DFT results

Formula & Symmetry & System & Method & Remark & Magnetic moment [μB/atom] \\
\hline
CeRbTe$_{2}$ & R$\bar{3}$m & - & DFT-PBE & - & 0.25 \\
MoTlCl$_{6}$ & R3 & - & r2SCAN+U+rVV10 & - & 0.00 \\
AgAu4I5 & I-42m & - & HSE06+D3 & - & 0.00 \\
Au$_{5}$Tl$_{6}$Te$_{6}$ & P$\bar{1}$ & - & r2SCAN+rVV10 & - & 0.00 \\
SrTh2Au2Si4 & P-6m2 & - & DFT-PBE & - & 0.00 \\
ordered MnCoSb$_{0.5}$As$_{0.5}$ & P$\bar{4}$m2 & 1 + 1 superlattice & DFT (r2SCAN) & doubtful & 1.01 \\
Bi$_{2}$Sr$_{2}$Ra & Pnma & - & r2SCAN+rVV10 & - & 0.00 \\
PrOsSi3 & I4mm & - & DFT-PBE & 4f moments left out & 0.00 \\